Calculations on the ScSi(010)/MoB2(10-14) interface, coincidence cell 2 with r2SCAN+rVV10 yield an ideal work of separation (W_sep) of 2.52 J m-2, a smallest cross-interface atomic separation of 2.28 Å and a ΔΦ (film relative to the substrate) of -2.05 eV.